Calculated properties

SrY₂Te₃ (Immm) was studied in DFT (r2SCAN), where its minimum plasma energy over polarizations equals 3.79 eV, its middle principal plasma frequency normalised by the highest equals 0.94, its flat-surface solar absorptance equals 56 %, its visible light transmission (VLT) at 200 nm film thickness equals 8 %, its plasmonic quality factor −ε1/ε2 at 555 nm equals 0.00 and its reflectance at 555 nm equals 10 %.

In₃SeS₃ (R3m) (wavelength: 555, thickness: 200) was studied in DFT (PBEsol), where its minimum plasma energy over polarizations equals 1.20 eV, its middle principal plasma frequency normalised by the highest equals 1, its reflectance at 555 nm equals 28 %, its plasmonic quality factor −ε1/ε2 at 555 nm equals 0.00, its CIE L* equals 59 and its color coordinate a* equals -3.

Sc2AlO4 (Fd-3m) was studied in DFT (r2SCAN), where its minimum plasma energy over polarizations equals 2.28 eV, its middle principal plasma frequency normalised by the highest equals 1, its flat-surface solar absorptance equals 70 %, its visible light transmission (VLT) at 10 nm film thickness equals 89 %, its plasmonic quality factor −ε1/ε2 at 633 nm equals 0.00 and its reflectance at 633 nm equals 4 %.

BaScSi (P4/nmm) (wavelength: 633, thickness: 10) was studied in r²SCAN+rVV10, where its minimum plasma energy over polarizations equals 2.04 eV, its middle principal plasma frequency normalised by the highest equals 1, its reflectance at 633 nm equals 43 %, its plasmonic quality factor −ε1/ε2 at 633 nm equals 0.00, its CIE L* equals 72 and its color coordinate a* equals -1.

Tm₃S₄ (Pmmm) was studied in r²SCAN+rVV10, where its minimum plasma energy over polarizations equals 3.25 eV, its middle principal plasma frequency normalised by the highest equals 0.85, its flat-surface solar absorptance equals 67 %, its visible light transmission (VLT) at 10 nm film thickness equals 88 %, its plasmonic quality factor −ε1/ε2 at 1064 nm equals 1.16 and its reflectance at 1064 nm equals 56 %.

Within r²SCAN+rVV10, Sc₂Ti₅Ge₂N₁₀ (P2/m) is found to have a minimum plasma energy over polarizations of 0.21 eV, a middle principal plasma frequency normalised by the highest of 0.91, a flat-surface solar absorptance of 51 %, a visible light transmission (VLT) at 10 nm film thickness of 73 %, a plasmonic quality factor −ε1/ε2 at 633 nm of 0.00 and a reflectance at 633 nm of 14 %.

Within DFT (r2SCAN), Y₂ZrN₃ (P-3m1) is found to have a minimum plasma energy over polarizations of 3.57 eV, a middle principal plasma frequency normalised by the highest of 1, a flat-surface solar absorptance of 46 %, a visible light transmission (VLT) at 200 nm film thickness of 25 %, a plasmonic quality factor −ε1/ε2 at 555 nm of 0.00 and a reflectance at 555 nm of 4 %.

Within DFT (r2SCAN), K₂GeH₂ (P-1) is found to have a minimum plasma energy over polarizations of 1.20 eV, a middle principal plasma frequency normalised by the highest of 0.89, a flat-surface solar absorptance of 72 %, a plasmonic quality factor −ε1/ε2 at 555 nm of 0.00 and a reflectance at 555 nm of 16 %.

LiRu₇N (Imm2) (wavelength: 633, thickness: 10) was studied in DFT (r2SCAN), where its minimum plasma energy over polarizations equals 1.87 eV, its middle principal plasma frequency normalised by the highest equals 0.91, its reflectance at 633 nm equals 66 %, its plasmonic quality factor −ε1/ε2 at 633 nm equals 0.00, its CIE L* equals 85 and its color coordinate a* equals 0.00.

Ca₄DyO₅ (R-3m) was studied in DFT (r2SCAN), where its minimum plasma energy over polarizations equals 0.18 eV, its middle principal plasma frequency normalised by the highest equals 1, its flat-surface solar absorptance equals 57 %, its visible light transmission (VLT) at 10 nm film thickness equals 86 %, its plasmonic quality factor −ε1/ε2 at 633 nm equals 0.00 and its reflectance at 633 nm equals 23 %.

Ca₃Sc₄O₈ (R-3m) was studied in DFT (r2SCAN), where its minimum plasma energy over polarizations equals 3.53 eV, its middle principal plasma frequency normalised by the highest equals 1, its flat-surface solar absorptance equals 52 %, its visible light transmission (VLT) at 10 nm film thickness equals 95 %, its plasmonic quality factor −ε1/ε2 at 633 nm equals 0.55 and its reflectance at 633 nm equals 34 %.

Within DFT (r2SCAN), Ca9Pd (P-31m) is found to have a minimum plasma energy over polarizations of 3.23 eV, a middle principal plasma frequency normalised by the highest of 1, a flat-surface solar absorptance of 24 %, a visible light transmission (VLT) at 10 nm film thickness of 66 %, a plasmonic quality factor −ε1/ε2 at 633 nm of 2.31 and a reflectance at 633 nm of 79 %.

Within DFT (r2SCAN), Lu2CoGa8 (P4/mmm) (wavelength: 633, thickness: 10) is found to have a minimum plasma energy over polarizations of 3.49 eV, a middle principal plasma frequency normalised by the highest of 1, a reflectance at 633 nm of 63 %, a plasmonic quality factor −ε1/ε2 at 633 nm of 0.06, a CIE L* of 84 and a color coordinate a* of 0.00.